DFT results

r2SCAN meta-GGA predicts that Sc₂ZrO (space group Cmmm) has a cell volume of 140.9 Å³, a number of formula units Z of 2 and a volume per atom of 17.62 Å³. r2SCAN+rVV10 gives BaPbV2O7 (space group P21/c) a cell volume of 672.3 Å³, a number of formula units Z of 4 and a volume per atom of 15.28 Å³. SOGGA gives W₂RhAg (space group I4/mmm) a cell volume (Z = 2) of 119.9 Å³ and a volume per atom of 14.98 Å³. r2SCAN meta-GGA predicts that CrCo7 (space group Fm-3m) has a cell volume (Z = 4) of 354.6 Å³. MACE-MPA-0 (machine-learned potential) gives Ba2ZnNSb (space group P21/m) a cell volume of 288.8 Å³ and a number of atoms in the cell of 10. HSE06 hybrid DFT gives SrHgO₂ (space group R3̄m) a cell volume (hexagonal axes) of 244.8 Å³ and a number of formula units Z of 3. MACE-MPA-0 (machine-learned potential) gives YZrCo₆B₄ (space group P6/mmm) a cell volume of 126.4 Å³, a number of formula units Z of 1 and a volume per atom of 10.53 Å³. CHGNet 0.3.0 (machine-learned potential) gives Zr₄WC₅ (space group R3̄m) a cell volume (hexagonal axes) of 376.1 Å³ and a number of formula units Z of 3. HSE06 hybrid DFT predicts that ordered Ba₀.₅Ca₀.₅P (space group P6̄m2) has a cell volume of 115.9 Å³, a number of atoms in the cell of 4 and a volume per atom of 28.97 Å³. r2SCAN meta-GGA predicts that Sr2CdTeO6 (space group P21/c) has a cell volume (20 atoms) of 274.8 Å³ and a volume per atom of 13.74 Å³. r2SCAN+rVV10 predicts that CH₃ClN₄O₄ (space group P2₁/c) has a cell volume of 529.4 Å³ and a number of atoms in the cell of 52. HSE06 hybrid DFT predicts that Ba₅SrTa₂N₆ (space group Amm2) has a cell volume of 635.7 Å³ and a number of formula units Z of 2. DFT-LDA predicts that ordered PbS₀.₅Te₀.₅ (space group R3m) has a cell volume (hexagonal axes, 12 atoms) of 352.0 Å³. TM predicts that NbTiCN (space group R3m) has a cell volume (hexagonal axes, Z = 3) of 124.5 Å³. r2SCAN meta-GGA predicts that Ti₅S₈ (space group C2/m) has a cell volume of 471.6 Å³ and a number of formula units Z of 2. optB86b-vdW gives B2 RhGa (space group Pm-3m) a cell volume (2 atoms) of 27.48 Å³.